Calculations on Ba2YbIrO6 in Fm-3m, #225 (at a temperature of 600 K) with r2SCAN yield a median heat-carrier MFP of 6.7 nm, a v_median of heat-carrying phonons of 2.4 km/s and a median lifetime of the phonons responsible for heat conduction of 3.5 ps.
With r2SCAN, we obtain for NaErS2 in R-3m (at 300 K) a median heat-carrier MFP of 20 nm, a v_median of heat-carrying phonons of 2.3 km/s and a median lifetime of the phonons responsible for heat conduction of 9.2 ps.
Calculations on Ag2AsPS4 in P1, #1 (at a temperature of 300 K) with r²SCAN+rVV10 yield a median heat-carrier MFP of 24 nm, a v_median of heat-carrying phonons of 1.7 km/s and a median lifetime of the phonons responsible for heat conduction of 13 ps.
Calculations on Ga4AsP3 in P-43m, #215 (at a temperature of 600 K) with r2SCAN yield a median heat-carrier MFP of 160 nm, a v_median of heat-carrying phonons of 3.0 km/s and a median lifetime of the phonons responsible for heat conduction of 51 ps.
With r2SCAN, we obtain for double perovskite La2MgPtO6 (at a temperature of 600 K) a median heat-carrier MFP of 24 nm, a v_median of heat-carrying phonons of 2.8 km/s and a median lifetime of the phonons responsible for heat conduction of 7.0 ps.
Calculations on X2-Er2SiO5 in C2/c (at 600 K) with r2SCAN yield a median heat-carrier MFP of 14 nm, a v_median of heat-carrying phonons of 2.5 km/s and a median lifetime of the phonons responsible for heat conduction of 5.4 ps.
With r2SCAN, we obtain for Ca2PdO4 in Pbam, #55 (at a temperature of 300 K) a median heat-carrier MFP of 38 nm, a v_median of heat-carrying phonons of 3.6 km/s and a median lifetime of the phonons responsible for heat conduction of 9.6 ps.
With r2SCAN, we obtain for AgPdInO4 in Imma (at 600 K) a median heat-carrier MFP of 3.8 nm, a v_median of heat-carrying phonons of 2.0 km/s and a median lifetime of the phonons responsible for heat conduction of 2.2 ps.
Calculations on AlCr4S8 in F-43m, #216 (at a temperature of 300 K) with r2SCAN yield a median heat-carrier MFP of 48 nm, a v_median of heat-carrying phonons of 2.9 km/s and a median lifetime of the phonons responsible for heat conduction of 13 ps.
With r2SCAN, we obtain for copper selenate in P21/m, #11 (at a temperature of 300 K) a median heat-carrier MFP of 13 nm, a v_median of heat-carrying phonons of 2.6 km/s and a median lifetime of the phonons responsible for heat conduction of 4.7 ps.
Calculations on La2GeS5 in P21/c, #14 (at a temperature of 300 K) with r2SCAN yield a median heat-carrier MFP of 37 nm, a v_median of heat-carrying phonons of 2.4 km/s and a median lifetime of the phonons responsible for heat conduction of 12 ps.
Calculations on yttrium borate in R-3c, #167 (at a temperature of 600 K) with r2SCAN yield a median heat-carrier MFP of 6.7 nm, a v_median of heat-carrying phonons of 3.3 km/s and a median lifetime of the phonons responsible for heat conduction of 2.0 ps.
With r2SCAN, we obtain for K3Tm(PO4)2 in P21/m, #11 (at a temperature of 300 K) a median heat-carrier MFP of 12 nm, a v_median of heat-carrying phonons of 2.6 km/s and a median lifetime of the phonons responsible for heat conduction of 3.6 ps.
With r2SCAN, we obtain for YGaTeO6 in P-31c, #163 (at a temperature of 300 K) a median heat-carrier MFP of 54 nm, a v_median of heat-carrying phonons of 3.4 km/s and a median lifetime of the phonons responsible for heat conduction of 13 ps.
With r2SCAN, we obtain for PbSb2O6-type calcium metaantimonate in P-31m, #162 (at a temperature of 600 K) a median heat-carrier MFP of 19 nm, a v_median of heat-carrying phonons of 3.0 km/s and a median lifetime of the phonons responsible for heat conduction of 5.9 ps.
With r²SCAN+U, we obtain for Ni2Sc2O7 in Fd-3m (at 300 K) a median heat-carrier MFP of 77 nm, a v_median of heat-carrying phonons of 5.0 km/s and a median lifetime of the phonons responsible for heat conduction of 13 ps.
With r2SCAN, we obtain for MgHgO2 in C2/c, #15 (at a temperature of 600 K) a median heat-carrier MFP of 12 nm, a v_median of heat-carrying phonons of 2.6 km/s and a median lifetime of the phonons responsible for heat conduction of 5.6 ps.
Calculations on In6Se3S2 in R-3m, #166 (at a temperature of 300 K) with r²SCAN+rVV10 yield a median heat-carrier MFP of 3.5 nm, a v_median of heat-carrying phonons of 1.3 km/s and a median lifetime of the phonons responsible for heat conduction of 2.6 ps.
Calculations on VPd2 in Immm, #71 (at a temperature of 600 K) with r2SCAN yield a median heat-carrier MFP of 6.5 nm, a v_median of heat-carrying phonons of 2.2 km/s and a median lifetime of the phonons responsible for heat conduction of 2.9 ps.
With r2SCAN, we obtain for NaY3SiS7 in P63, #173 (at a temperature of 300 K) a median heat-carrier MFP of 30 nm, a v_median of heat-carrying phonons of 3.0 km/s and a median lifetime of the phonons responsible for heat conduction of 8.1 ps.
Calculations on Ca2MgFe(CO3)4 in P-1, #2 (at a temperature of 600 K) with r²SCAN+U yield a median heat-carrier MFP of 5.8 nm, a v_median of heat-carrying phonons of 3.6 km/s and a median lifetime of the phonons responsible for heat conduction of 1.4 ps.
With r²SCAN+rVV10, we obtain for gallium(III) sulfide in Cm, #8 (at a temperature of 600 K) a median heat-carrier MFP of 30 nm, a v_median of heat-carrying phonons of 2.3 km/s and a median lifetime of the phonons responsible for heat conduction of 12 ps.
With r2SCAN, we obtain for MgBeSi2P4 in I-4, #82 (at a temperature of 600 K) a median heat-carrier MFP of 81 nm, a v_median of heat-carrying phonons of 4.0 km/s and a median lifetime of the phonons responsible for heat conduction of 18 ps.
With r2SCAN, we obtain for BeO in F-43m (at 300 K) a median heat-carrier MFP of 110 nm, a v_median of heat-carrying phonons of 7.0 km/s and a median lifetime of the phonons responsible for heat conduction of 15 ps.